We ran r2SCAN with HSE06 band edges on Si vacancy in pyrochlore Sc2Si2O7 in Fd-3m (in the growth that favours it most) (remark: further charges may be stable) and found that its defect formation energy of the +1 charge state for E$_F$ at the valence band edge is 6.09 eV, its defect formation energy of the 0 charge state for E$_F$ at the valence band edge is 7.23 eV, its defect formation energy of the -1 charge state for E$_F$ at the valence band edge is 9.68 eV, its defect formation energy of the -2 charge state for E$_F$ at the valence band edge is 11.62 eV, its defect formation energy of the -3 charge state for E$_F$ at the valence band edge is 13.31 eV and its defect formation energy of the -4 charge state for E$_F$ at the valence band edge is 15.63 eV.
We ran r2SCAN with HSE06 band edges on a Hf vacancy in Hf$_3$O$_3$N$_2$ in No. 8 (2a site, fractional coordinates 0.06, 0, 0.69, growth limit where the defect forms most readily) and found that its defect formation energy of the +3 charge state for E$_F$ at the valence band edge is 4.99 eV, its defect formation energy of the +2 charge state for E$_F$ at the valence band edge is 5.29 eV, its defect formation energy of the +1 charge state for E$_F$ at the valence band edge is 6.46 eV, its defect formation energy of the -2 charge state for E$_F$ at the valence band edge is 12.38 eV, its defect formation energy of the -3 charge state for E$_F$ at the valence band edge is 13.89 eV and its defect formation energy of the -4 charge state for E$_F$ at the valence band edge is 15.81 eV.
We ran r2SCAN with HSE06 band edges on a Ga vacancy in orthorhombic Sr$_2$ScGaO$_5$ (at the chemical potential limit most favorable to the defect) (remark: further charges may be stable) and found that its defect formation energy of the +3 charge state for E$_F$ at the valence band edge is 2.23 eV, its defect formation energy of the +2 charge state for E$_F$ at the valence band edge is 2.27 eV, its defect formation energy of the +1 charge state for E$_F$ at the valence band edge is 2.50 eV, its defect formation energy of the 0 charge state for E$_F$ at the valence band edge is 3.33 eV, its defect formation energy of the -1 charge state for E$_F$ at the valence band edge is 5.04 eV and its defect formation energy of the -2 charge state for E$_F$ at the valence band edge is 6.55 eV.
When an Al vacancy in CuAlGeS$_4$ in No. 82 (at the chemical potential limit most favorable to the defect) is calculated with r2SCAN with HSE06 band edges, the defect formation energy of the -1 charge state for E$_F$ at the valence band edge is 3.77 eV, the defect formation energy of the -2 charge state for E$_F$ at the valence band edge is 5.32 eV and the defect formation energy of the -3 charge state for E$_F$ at the valence band edge is 7.07 eV.
When an Al-on-Ga antisite in GaAlO$_3$ in No. 155 (at the chemical potential limit most favorable to the defect) is calculated with r2SCAN with HSE06 band edges (remark: Its formation energy is below zero at every Fermi level, so either the crystal takes up this defect in bulk, or a competing phase that would limit it isn't listed), the defect formation energy of the 0 charge state for E$_F$ at the valence band edge is -0.14 eV.
We ran r2SCAN+rVV10 with HSE06 band edges on substitutional Cl on the S site in ottemannite Sn$_2$S$_3$ (Wyckoff 4c, x = 0.28, y = 0.25, z = 0.71, in the chemical potential limit that most favors the defect) (remark: further charges may be stable) and found that its defect formation energy of the +1 charge state for E$_F$ at the valence band edge is -0.17 eV, its defect formation energy of the 0 charge state for E$_F$ at the valence band edge is 0.82 eV and its defect formation energy of the -1 charge state for E$_F$ at the valence band edge is 1.75 eV.
We ran r2SCAN with HSE06 band edges on a Pt vacancy in Ti$_2$Pt$_2$SnSi in No. 6 (1a site, fractional coordinates 0.5, 0, 0.75, growth limit where the defect forms most readily) (remark: further charges may be stable) and found that its defect formation energy of the +2 charge state for E$_F$ at the valence band edge is 2.15 eV, its defect formation energy of the +1 charge state for E$_F$ at the valence band edge is 1.89 eV and its defect formation energy of the 0 charge state for E$_F$ at the valence band edge is 1.77 eV.
We ran r2SCAN with HSE06 band edges on substitutional Cl on the O site in Al$_2$GeO$_4$F$_2$ in No. 62 (Wyckoff 4c, x = 0.03, y = 0.25, z = 0.28, in the chemical potential limit that most favors the defect) and found that its defect formation energy of the +1 charge state for E$_F$ at the valence band edge is -0.90 eV, its defect formation energy of the 0 charge state for E$_F$ at the valence band edge is 3.73 eV and its defect formation energy of the -1 charge state for E$_F$ at the valence band edge is 8.86 eV.